Calculations on Mg2Sn3 [Imma, orthorhombic] with r2SCAN yield a resistivity times mean free path along worst axis of 12.1 ×10⁻¹⁶ Ω m².
With r2SCAN+rVV10, we obtain for La6Bi2SbTe3 [C2/m, monoclinic] a formation energy of -1.64 eV/atom.